We ran r²SCAN on cesium lithium lead fluoride (Cs3Li2PbF9) (P-3m1) and found that its conduction-band effective mass is 1.60 mₑ.
We ran r2SCAN+rVV10 on lithium thallium iridium chloride (LiTl2IrCl6) (P-3m1) and found that its conduction-band effective mass is 1.20 mₑ.
When C10H7Br3N2O (P-1) is calculated with r2SCAN+rVV10, the conduction-band effective mass is 4.60 mₑ.
When scheelite-type DyVO4 is calculated with r²SCAN, the conduction-band effective mass is 3.20 mₑ.
When AgInP2O7 (P2_1/c) is calculated with r²SCAN, the conduction-band effective mass is 0.47 mₑ.
We ran r2SCAN+D4 on CSe2 (P42/mnm) (at 1 GPa) (remark: doubtful) and found that its conduction-band effective mass is 0.82 mₑ.
When Ti2N2O (I4/mmm) is calculated with TM (remark: doubtful), the conduction-band effective mass is 0.29 mₑ.
When Si2CSn (Fmm2) is calculated with HSE06 (remark: doubtful), the conduction-band effective mass is 0.19 mₑ.
When sodium plutonium oxide (Na3PuO4) (Cmmm) is calculated with r²SCAN, the conduction-band effective mass is 15.00 mₑ.
We ran PBEsol on ZrGeO4 (P4/nbm) ((001) biaxial strain, ε_∥ = +2%, ε_⊥ = 0) and found that its conduction-band effective mass is 1.11 mₑ.
We ran r2SCAN+rVV10 on C26H18Cl6FeN10S2 (P-1) and found that its conduction-band effective mass is 3.50 mₑ.
We ran r2SCAN+rVV10 on C24H20Cd2Cl2N12O2 (P-1) and found that its conduction-band effective mass is 3.80 mₑ.